DFT results

VCo2 (space group C2/m) | MACE-MPA-0 (machine-learned potential) | volume of the unit cell (6 atoms): 67.39 Å³
Ta3W2Ru3 (space group Imm2, orthorhombic) | PBEsol | volume of the conventional unit cell (Z = 2): 249.0 Å³
Pb3ZnS4 (space group P-43m) | PET-OMat-S (machine-learned potential) | unit cell volume (Z = 1): 253.4 Å³
Al2Ga2N3As (space group P3m1, trigonal) | OFR2 | unit cell volume: 107.1 Å³ | number of formula units Z: 1 | volume per atom: 13.39 Å³
MoZn2Al (space group P4/mmm, tetragonal) | r²SCAN+SOC | unit cell volume: 56.85 Å³ | number of atoms in the cell: 4 | volume per atom: 14.21 Å³
B20 MnSi (space group P213, cubic) | MACE-MPA-0 (machine-learned potential) | conventional cell volume: 94.12 Å³ | number of atoms in the cell: 8 | volume per atom: 11.77 Å³
C22H12N4 (space group P-1, triclinic) | r²SCAN+rVV10 | volume of the conventional unit cell (Z = 1): 392.5 Å³ | volume per atom: 10.33 Å³
KNiF4 (space group Pbam, orthorhombic) | r²SCAN+rVV10 | volume of the unit cell (Z = 2): 158.5 Å³
Ga4P3N (space group P-43m) | GFN1-xTB (tight binding) | unit cell volume: 160.8 Å³ | number of atoms in the cell: 8
GaSbP6 (space group R3m, rhombohedral) | PBEsol | unit cell volume (hexagonal axes): 449.2 Å³ | number of atoms in the cell: 24
CaTlGaN2 (space group Cm, monoclinic) | PBEsol | volume of the conventional unit cell (10 atoms): 147.2 Å³ | volume per atom: 14.72 Å³
Cu2GeSTe2 (space group Cm, monoclinic) | PBEsol | cell volume (12 atoms): 278.5 Å³ | volume per atom: 23.21 Å³
CoNiGeSi (space group Pmm2, orthorhombic) | PBE | cell volume V: 49.02 Å³ | number of formula units Z: 1
Mg4CdZnS6 (space group P2/m, monoclinic) | r2SCAN | unit cell volume: 214.6 Å³ | number of formula units Z: 1
Ca2CoRhO6 (space group P-1, triclinic) | r2SCAN | volume of the unit cell: 106.5 Å³ | number of formula units Z: 1 | volume per atom: 10.65 Å³
NaYMgGe2Se6 (space group P312, trigonal) | r²SCAN+rVV10 | cell volume (Z = 1): 293.7 Å³ | volume per atom: 26.70 Å³